First-principles data

Q: What does r²SCAN give for Cu$_{5}$NaCs$_{2}$Se$_{6}$ (space group P$\bar{4}$m2, tetragonal)?
A: The minimum principal-axis plasma energy ħω_p,min is 1.89 eV, the intermediate principal plasma energy normalized to the largest is 1, the solar absorptance of a flat surface is 64 %, the visible light transmittance of a film 200 nm thick is 12 %, the quasi-static Q$_{LSPR}$ (−ε$_{1}$/ε$_{2}$) at 555 nm is 0.00 and the optical reflectivity at a wavelength of 555 nm is 5 %.

Q: What does r²SCAN give for Sr6CaBi2F10 (space group Cmmm)?
A: The minimum principal-axis plasma energy ħω_p,min is 0.00 eV, the intermediate principal plasma energy normalized to the largest is 1, the solar absorptance of a flat surface is 50 %, the visible light transmittance of a film 10 nm thick is 99 %, the quasi-static Q$_{LSPR}$ (−ε$_{1}$/ε$_{2}$) at 633 nm is 0.00 and the optical reflectivity at a wavelength of 633 nm is 61 %.

Q: What does r2SCAN+rVV10 give for Zr$_{4}$Mg$_{3}$N$_{7}$ (space group I4/mmm, tetragonal)?
A: The minimum principal-axis plasma energy ħω_p,min is 2.03 eV, the intermediate principal plasma energy normalized to the largest is 1, the solar absorptance of a flat surface is 63 %, the visible light transmittance of a film 10 nm thick is 83 %, the quasi-static Q$_{LSPR}$ (−ε$_{1}$/ε$_{2}$) at 1064 nm is 2.96 and the optical reflectivity at a wavelength of 1064 nm is 64 %.

Q: What does r²SCAN give for Al$_{3}$Hf$_{2}$C$_{4}$ (space group P6$_{3}$/mmc, hexagonal)?
A: The minimum principal-axis plasma energy ħω_p,min is 0.73 eV, the intermediate principal plasma energy normalized to the largest is 1, the solar absorptance of a flat surface is 58 %, the visible light transmittance of a film 200 nm thick is 1 %, the quasi-static Q$_{LSPR}$ (−ε$_{1}$/ε$_{2}$) at 555 nm is 0.00 and the optical reflectivity at a wavelength of 555 nm is 35 %.

Task: estimate the r²SCAN result for RhCa$_{3}$C$_{4}$ (space group C2/m, monoclinic) (wavelength: 1240, thickness: 10).
Answer: minimum principal-axis plasma energy ħω_p,min 2.27 eV, intermediate principal plasma energy normalized to the largest 0.98, optical reflectivity at a wavelength of 1240 nm 38 %, quasi-static Q$_{LSPR}$ (−ε$_{1}$/ε$_{2}$) at 1240 nm 0.31, L* 60 and CIELAB a* -3

Task: estimate the r²SCAN result for ScMg$_{4}$O$_{5}$ (space group R$\bar{3}$m, rhombohedral).
Answer: minimum principal-axis plasma energy ħω_p,min 0.00 eV, intermediate principal plasma energy normalized to the largest 1, solar absorptance of a flat surface 61 %, visible light transmittance of a film 200 nm thick 1 %, quasi-static Q$_{LSPR}$ (−ε$_{1}$/ε$_{2}$) at 555 nm 0.16 and optical reflectivity at a wavelength of 555 nm 31 %

Task: estimate the GGA-PBEsol result for CrB-type scandium monosilicide (wavelength: 250, thickness: 10).
Answer: minimum principal-axis plasma energy ħω_p,min 2.37 eV, intermediate principal plasma energy normalized to the largest 0.51, optical reflectivity at a wavelength of 250 nm 46 %, quasi-static Q$_{LSPR}$ (−ε$_{1}$/ε$_{2}$) at 250 nm 0.00, L* 73 and CIELAB a* -2

Q: What does r²SCAN give for CaTh3P4 (space group Pm-3m)?
A: The minimum principal-axis plasma energy ħω_p,min is 4.17 eV, the intermediate principal plasma energy normalized to the largest is 1, the solar absorptance of a flat surface is 62 %, the visible light transmittance of a film 200 nm thick is 1 %, the quasi-static Q$_{LSPR}$ (−ε$_{1}$/ε$_{2}$) at 555 nm is 0.00 and the optical reflectivity at a wavelength of 555 nm is 30 %.